Calculations on Zr6O2N (011) (Pnnm, no. 58) (terminated by Zr2O over Zr2N) with r²SCAN yield an electron work function of 3.01 eV.
With r²SCAN+SOC, we obtain for Sc4RhPd3 (110) (P4/mmm, no. 123) (thickness t = 9.1 Å) an electron work function of 3.70 eV.
Calculations on HfTi2Pt4Sb4 (110) (I-42m, no. 121) (terminated by HfPt2Sb2 over Pt) with r²SCAN yield an electron work function of 4.33 eV.
With r²SCAN, we obtain for Sc2Cr4Al3C3 (001) (C2/c, no. 15) (terminated by Sc over 2 Cr) an electron work function of 3.61 eV.
Calculations on TiV2 (103) (I4/mmm, no. 139) with r²SCAN yield an electron work function of 4.45 eV.
With r²SCAN, we obtain for Zr3NiIr2GaAl2 (131) (Amm2, no. 38) (terminated by 2 Ir over 2 Zr) an electron work function of 4.25 eV.
With GGA-PBEsol, we obtain for TaCoCuAl (110) (P4mm, no. 99) (thickness t = 9.9 Å) an electron work function of 4.48 eV.
With HSE, we obtain for a (100) film of Pt4Ni5 (approximately 8 Å thick, {110} in cubic notation, with copper replacing the outermost nickel) (remark: doubtful: the cells may be in different spin or electronic states, so their differences needn't come from the stated change) an electron work function of 4.67 eV.
Calculations on SnTe3 (110) (P4/nmm, no. 129) (thickness t = 9.3 Å) with GGA-PBEsol (remark: doubtful) yield an electron work function of 4.33 eV.
With r²SCAN, we obtain for δ1-molybdenum mononitride (10-11) (terminated by Mo over N) an electron work function of 3.78 eV. Experimentally, MoN (phase not stated) has a work function of 5.33 eV (capacitor top electrode material).
Calculations on a (0001) film of Cr3N2 (~7 Å thick, outermost N replaced by P) with GGA-PBEsol yield an electron work function of 5.43 eV.
Calculations on YPdAu (010) (Cmcm, no. 63) with r²SCAN yield an electron work function of 4.18 eV.